{"compound": "BiMnPaO6", "space_group": "P312", "method": "r2SCAN+U", "me* [m_0]": 5.30}
{"compound": "K2Se", "space_group": "Pnma", "method": "r2SCAN+rVV10", "me* [m_0]": 0.30}
{"compound": "AsSe2", "space_group": "C2", "method": "r2SCAN+rVV10", "me* [m_0]": 0.80}
{"compound": "ilmenite-type NaMnCl3", "method": "r2SCAN+U", "me* [m_0]": 9.00}
{"compound": "PbBiO2F", "space_group": "P3m1", "method": "r2SCAN+rVV10", "me* [m_0]": 0.44}
{"compound": "Rb2CeErSe4", "space_group": "P2/m", "method": "r2SCAN+rVV10", "me* [m_0]": 1.40}
{"compound": "TbB3O6", "space_group": "Pbcn", "method": "r2SCAN", "me* [m_0]": 1.10}
{"compound": "FrCsKLaI6", "space_group": "F-43m", "method": "HSE06", "remark": "doubtful", "me* [m_0]": 1.07}
{"compound": "TlLiCd3O4", "space_group": "Cm", "method": "r2SCAN", "me* [m_0]": 0.57}
{"compound": "HfTiGe2O8", "space_group": "P2/c", "system": "2 + 2 superlattice", "method": "MS2", "remark": "doubtful", "me* [m_0]": 3.11}
{"compound": "Cs2NaTa3O9", "space_group": "P-3m1", "method": "HISS+SOC", "me* [m_0]": 0.42}
{"compound": "Na2MgSi", "space_group": "P63/mmc", "method": "r2SCAN", "me* [m_0]": 0.28}